{"compound": "tetragonal HgZnGe2Bi4", "space_group": "#82", "method": "HSE12s", "volume of the conventional unit cell (16 atoms) [Å³]": 532.1, "volume per atom [Å³]": 33.26}
{"compound": "triclinic Sr2CaGa2P4", "space_group": "#1", "method": "PBEsol", "cell volume V [Å³]": 421.5, "number of atoms in the cell": 18}
{"compound": "trigonal CoPd", "space_group": "#164", "method": "PBEsol", "conventional cell volume (Z = 3) [Å³]": 76.27}
{"compound": "B1 ZnSe", "method": "r2SCAN", "volume of the unit cell (Z = 4) [Å³]": 150.3}
{"compound": "V2In", "space_group": "I4/mmm", "method": "PBEsol", "cell volume [Å³]": 93.30, "number of formula units Z": 2}
{"compound": "Ru4Al3Ge", "space_group": "Pmmm", "method": "r2SCAN", "unit cell volume [Å³]": 106.3, "number of formula units Z": 1}
{"compound": "cubic SmN", "space_group": "#225", "method": "r2SCAN", "unit cell volume [Å³]": 129.1, "number of atoms in the cell": 8}
{"compound": "monoclinic Ir2WTe6", "space_group": "#11", "method": "r2SCAN+rVV10", "volume of the unit cell [Å³]": 451.4, "number of atoms in the cell": 18}
{"compound": "SrSnSe3", "space_group": "C2", "method": "MACE-MPA-0 (machine-learned potential)", "conventional cell volume [Å³]": 322.0, "number of atoms in the cell": 10}
{"compound": "monoclinic MoTaSnS6", "space_group": "#8", "method": "rVV10", "conventional cell volume [Å³]": 373.0, "number of formula units Z": 2}
{"compound": "cubic SrCaMgGa", "space_group": "#216", "method": "LDA", "unit cell volume (Z = 4) [Å³]": 434.7}
{"compound": "Pt", "space_group": "Fm-3m", "method": "PBE", "unit-cell volume (4 atoms) [Å³]": 62.49}